Calculated properties

Within r²SCAN+U, MnPO$_{4}$ (space group C2/c) is found to have an elastic constant C$_{44}$ of 92.9 GPa, an elastic constant C$_{55}$ of 65.0 GPa, an elastic constant C$_{66}$ of 60.1 GPa, an elastic constant C$_{15}$ of 44.1 GPa, an elastic constant C$_{25}$ of 20.3 GPa and an elastic constant C$_{35}$ of 38.3 GPa.

ErZnAl (space group P6$_{3}$/mmc) was studied in r2SCAN, where its elastic constant C$_{11}$ equals 179 GPa, its elastic constant C$_{12}$ equals 40.5 GPa, its elastic constant C$_{13}$ equals 49.3 GPa, its elastic constant C$_{33}$ equals 98.9 GPa and its elastic constant C$_{44}$ equals 71.1 GPa.

Within r2SCAN, BaAl4O7 (space group Pmn21) is found to have an elastic constant C$_{11}$ of 108 GPa, an elastic constant C$_{12}$ of 22.3 GPa, an elastic constant C$_{13}$ of 12.6 GPa, an elastic constant C$_{22}$ of 106 GPa, an elastic constant C$_{23}$ of 14.9 GPa and an elastic constant C$_{33}$ of 109 GPa.

FeRuSi2 (space group P4/mmm) was studied in r2SCAN, where its elastic constant C$_{11}$ equals 487 GPa, its elastic constant C$_{12}$ equals 148 GPa, its elastic constant C$_{13}$ equals 144 GPa, its elastic constant C$_{33}$ equals 518 GPa, its elastic constant C$_{44}$ equals 77.1 GPa and its elastic constant C$_{66}$ equals 71.1 GPa.